compound	space group	case	theory	remark	result
AgLaBaO3	P21/m	electron carriers	r2SCAN+SOC	-	Seebeck coefficient at 600 K (doping 1e+18 per cm³) -643 μV/K; Seebeck coefficient at 600 K (doping 1e+19 per cm³) -446 μV/K; Seebeck coefficient at 600 K (doping 1e+20 per cm³) -260 μV/K; Seebeck coefficient at 600 K (doping 1e+21 per cm³) -116 μV/K
SnTiO4	I41md	electron carriers	r2SCAN+SOC	-	Seebeck coefficient at 600 K (doping 1e+18 per cm³) -610 μV/K; Seebeck coefficient at 600 K (doping 1e+19 per cm³) -412 μV/K; Seebeck coefficient at 600 K (doping 1e+20 per cm³) -222 μV/K; Seebeck coefficient at 600 K (doping 1e+21 per cm³) -80 μV/K
iridarsenite (IrAs2)	-	hole transport	HSE06+SOC	-	Seebeck coefficient at 600 K (doping 1e+18 per cm³) 652 μV/K; Seebeck coefficient at 600 K (doping 1e+19 per cm³) 455 μV/K; Seebeck coefficient at 600 K (doping 1e+20 per cm³) 270 μV/K; Seebeck coefficient at 600 K (doping 1e+21 per cm³) 118 μV/K
TlLu3C	Pm-3m	electron carriers	r2SCAN+SOC	The undoped crystal's own electrons and holes change the coefficient by 10 μV/K or more up to 10²⁰ per cm³ at 300 K, up to 10²⁰ at 600 K and up to 10²¹ at 900 K, and the second set's often at heavier doping and lower temperature too. Those values hang on the overlap, and on giving electrons and holes the same relaxation time. r2SCAN can close a real gap. HSE06 gives these bands no gap	Seebeck coefficient at 600 K (doping 1e+18 per cm³) -51 μV/K; Seebeck coefficient at 600 K (doping 1e+19 per cm³) -55 μV/K; Seebeck coefficient at 600 K (doping 1e+20 per cm³) -75 μV/K; Seebeck coefficient at 600 K (doping 1e+21 per cm³) -57 μV/K
PdBa	Cmcm	hole transport	r2SCAN+SOC	The undoped crystal's own electrons and holes change the coefficient by 10 μV/K or more up to 10²⁰ per cm³ at 300 K, up to 10²¹ at 600 K and up to 10²¹ at 900 K, and the second set's often at heavier doping and lower temperature too. Those values hang on the overlap, and on giving electrons and holes the same relaxation time	Seebeck coefficient at 600 K (doping 1e+18 per cm³) 21 μV/K; Seebeck coefficient at 600 K (doping 1e+19 per cm³) 22 μV/K; Seebeck coefficient at 600 K (doping 1e+20 per cm³) 33 μV/K; Seebeck coefficient at 600 K (doping 1e+21 per cm³) 54 μV/K
CsHSeO4	P21/c	holes	r2SCAN+SOC	The holes are so heavy that they may hop rather than move in bands, which the calculation assumes	Seebeck coefficient at 600 K (doping 1e+18 per cm³) 833 μV/K; Seebeck coefficient at 600 K (doping 1e+19 per cm³) 634 μV/K; Seebeck coefficient at 600 K (doping 1e+20 per cm³) 436 μV/K; Seebeck coefficient at 600 K (doping 1e+21 per cm³) 237 μV/K
ZnGeF6	R-3	holes	r2SCAN+SOC	The holes are so heavy that they may hop rather than move in bands, which the calculation assumes	Seebeck coefficient at 600 K (doping 1e+18 per cm³) 911 μV/K; Seebeck coefficient at 600 K (doping 1e+19 per cm³) 713 μV/K; Seebeck coefficient at 600 K (doping 1e+20 per cm³) 514 μV/K; Seebeck coefficient at 600 K (doping 1e+21 per cm³) 315 μV/K
AgCuIn2S4	I-4	electrons	HSE06+SOC	-	Seebeck coefficient at 600 K (doping 1e+18 per cm³) -348 μV/K; Seebeck coefficient at 600 K (doping 1e+19 per cm³) -166 μV/K; Seebeck coefficient at 600 K (doping 1e+20 per cm³) -54 μV/K
BiAgBaSe3	P21/m	hole transport	r2SCAN+SOC	The undoped crystal's own electrons and holes change the coefficient by 10 μV/K or more up to 10¹⁸ per cm³ at 600 K and up to 10¹⁹ at 900 K, and the second set's often at heavier doping and lower temperature too. Those values, of which some even have their sign reversed, hang on the gap, and on giving electrons and holes the same relaxation time. r2SCAN usually makes a gap too narrow. HSE06 gives these bands a gap of 1.00 eV	Seebeck coefficient at 600 K (doping 1e+18 per cm³) 407 μV/K; Seebeck coefficient at 600 K (doping 1e+19 per cm³) 449 μV/K; Seebeck coefficient at 600 K (doping 1e+20 per cm³) 253 μV/K; Seebeck coefficient at 600 K (doping 1e+21 per cm³) 52 μV/K
As5Te7I	Cm	hole transport	HSE06+SOC	-	Seebeck coefficient at 600 K (doping 1e+18 per cm³) 286 μV/K; Seebeck coefficient at 600 K (doping 1e+19 per cm³) 428 μV/K; Seebeck coefficient at 600 K (doping 1e+20 per cm³) 237 μV/K; Seebeck coefficient at 600 K (doping 1e+21 per cm³) 58 μV/K
Pd2Sb	Cmc21	electrons	r2SCAN+SOC	The undoped crystal's own electrons and holes change the coefficient by 10 μV/K or more up to 10²¹ per cm³ at 300 K, up to 10²¹ at 600 K and up to 10²¹ at 900 K, and the second set's often at heavier doping and lower temperature too. Those values, of which some even have their sign reversed, hang on the overlap, and on giving electrons and holes the same relaxation time. HSE06 gives these bands no gap	Seebeck coefficient at 600 K (doping 1e+18 per cm³) 2 μV/K; Seebeck coefficient at 600 K (doping 1e+19 per cm³) 2 μV/K; Seebeck coefficient at 600 K (doping 1e+20 per cm³) 1 μV/K; Seebeck coefficient at 600 K (doping 1e+21 per cm³) 2 μV/K
Be2ZnTe3	Cc	hole transport	HSE06+SOC	-	Seebeck coefficient at 600 K (doping 1e+18 per cm³) 537 μV/K; Seebeck coefficient at 600 K (doping 1e+19 per cm³) 340 μV/K; Seebeck coefficient at 600 K (doping 1e+20 per cm³) 160 μV/K; Seebeck coefficient at 600 K (doping 1e+21 per cm³) 55 μV/K